Calculated properties

When Sb_Te in scandium tellurate (space group P4₂/mnm) is calculated with r²SCAN with HSE06 band edges (remark: further charges may be stable), the number of unpaired electrons per defect of charge 0 is 1 and the number of unpaired electrons per defect of charge -1 is 0.00.
When Ag1 F6 K1 Rb1 (space group Cm) is calculated with r²SCAN+SOC, the orbital magnetic moment of silver with spins along [304] is 0.004 Bohr magnetons and the m_orb(Ag) for M ∥ b is 0.063 Bohr magnetons.
When the tetragonal Mn₂Au (001)/cubic SrO (100) interface is calculated with r²SCAN+rVV10 (remark: this method failed a lab check: work of separation), the ideal work of separation is 0.792 J/m2.
When La3 Ni1 Pd1 (space group C2/m) is calculated with DFT (r2SCAN), the palladium 4d occupation number per atom is 9.2 and the Pd 4d-band center vs. EF (occupied states) is -3.35 eV.